1. CrZrMg (P4/nmm, no. 129): r2SCAN net magnetic moment 0.00 μB per atom